First-principles data

Cs<sub>2</sub>HgSiSe<sub>4</sub> [Fddd, No. 70]
functional: DFT-r2SCAN
unit cell volume: 2328 Å³
number of atoms in the cell: 64

Tb<sub>3</sub>BiO<sub>6</sub> [Ia-3, No. 206]
functional: DFT-HSE06
volume of the unit cell: 1250 Å³
number of formula units Z: 8